Calculated properties

With r2SCAN+rVV10 with HSE06 band edges, we obtain for carbon replacing arsenic in K3Ag3As2 (No. 166) (under the most favorable growth conditions for the defect) a defect formation energy with EF halfway between the VBM and CBM of 4.01 eV. Calculations on a strontium interstitial in SrWO4 (No. 125) (under the most favorable growth conditions for the defect) with r2SCAN with HSE06 band edges (remark: further charges may be stable) yield a defect formation energy with EF halfway between the VBM and CBM of 1.27 eV. With r2SCAN with HSE06 band edges, we obtain for a titanium interstitial defect in GaN (under the most favorable growth conditions for the defect) (remark: further charges may be stable) a defect formation energy with EF halfway between the VBM and CBM of 6.31 eV. With r2SCAN with HSE06 band edges, we obtain for a silicon interstitial in α-Al4SiC4 (under the most favorable growth conditions for the defect) (remark: further charges may be stable) a defect formation energy with EF halfway between the VBM and CBM of 3.01 eV.